Simulation summary

[r2SCAN+rVV10] W3MoS8 (P-6m2), (0001) surface, ending in S over Mo, from the bulk band edges: surface ionization potential (IP) = 5.35 eV